Simulation summary

With r²SCAN, we obtain for CuB₅S₄ (space group I4̄) a cell volume of 233.8 Å³ and a number of formula units Z of 2.
Calculations on La₆CrGe₂Se₁₄ (space group P1) with r2SCAN+rVV10 yield a cell volume of 607.7 Å³ and a number of atoms in the cell of 23.
Calculations on MgSc5Ni4 (space group P4/mmm) with SevenNet-0 (machine-learned potential) yield a cell volume (10 atoms) of 174.3 Å³ and a volume per atom of 17.43 Å³.
Calculations on Li₂SiP₂ (space group I4̄2d) with HSE06 yield a cell volume (Z = 4) of 347.2 Å³.